Calculated properties

- GaIr₂Ca₈ (C2/m): DFT (r2SCAN) (remark: elastically unstable) elastic stiffness C11 63.6 GPa, elastic stiffness C12 20.1 GPa, elastic stiffness C13 20.6 GPa, elastic stiffness C22 72.1 GPa, elastic stiffness C23 18.4 GPa, elastic stiffness C33 52.2 GPa
- IrCuBaO₆ (C2): DFT (r2SCAN) elastic stiffness C46 -9.0 GPa
- CaSnP₂O₈ (C2/m): DFT (r2SCAN) elastic stiffness C46 -11.9 GPa
- Ti₃MnCu₂S₈ (R3̄m): DFT (r2SCAN) elastic stiffness C11 149 GPa, elastic stiffness C12 60.0 GPa, elastic stiffness C13 58.5 GPa, elastic stiffness C33 156 GPa, elastic stiffness C44 29.2 GPa, elastic stiffness C14 6.3 GPa
- ScMgCuSe₃ (P2₁/m): DFT (r2SCAN) elastic stiffness C11 100 GPa, elastic stiffness C12 30.3 GPa, elastic stiffness C13 39.7 GPa, elastic stiffness C22 144 GPa, elastic stiffness C23 33.9 GPa, elastic stiffness C33 106 GPa
- Sn₂ZnGd (P4/nmm): DFT (r2SCAN) elastic stiffness C11 120 GPa, elastic stiffness C12 46.0 GPa, elastic stiffness C13 43.4 GPa, elastic stiffness C33 86.1 GPa, elastic stiffness C44 37.1 GPa, elastic stiffness C66 57.4 GPa
- RhNa₃H₆ (Pnma): DFT (r2SCAN) elastic stiffness C44 20.7 GPa, elastic stiffness C55 16.8 GPa, elastic stiffness C66 12.5 GPa
- In₃Rh₂La₃ (C2/m): DFT (r2SCAN) elastic stiffness C11 98.7 GPa, elastic stiffness C12 50.6 GPa, elastic stiffness C13 30.2 GPa, elastic stiffness C22 115 GPa, elastic stiffness C23 38.5 GPa, elastic stiffness C33 139 GPa
- BaV10O17 (C2/c): r2SCAN+U elastic stiffness C46 6.0 GPa
- GaRuY (Pnma): DFT (r2SCAN) elastic stiffness C44 32.0 GPa, elastic stiffness C55 39.3 GPa, elastic stiffness C66 41.8 GPa
- Zr5GaGe3 (P63/mcm): DFT (r2SCAN) elastic stiffness C11 248 GPa, elastic stiffness C12 84.8 GPa, elastic stiffness C13 65.9 GPa, elastic stiffness C33 227 GPa, elastic stiffness C44 77.3 GPa
- FeLi₂SiO₄ (Pnma): r2SCAN+U elastic stiffness C11 135 GPa, elastic stiffness C12 88.4 GPa, elastic stiffness C13 45.6 GPa, elastic stiffness C22 244 GPa, elastic stiffness C23 61.8 GPa, elastic stiffness C33 102 GPa